- LiThNSe (R-3m): PBE0-1/3 cell volume (hexagonal axes) 452.9 Å³, number of formula units Z 6
- Sc4SbTe4 (C2/m): PET-MAD-S 1.6 (machine-learned potential) cell volume (18 atoms) 506.0 Å³
- NbRuCoAl (P4mm): DFT (PBE) cell volume (4 atoms) 56.15 Å³
- Ti6PdPt (Pm-3): EAM (force field) cell volume 138.9 Å³, number of formula units Z 1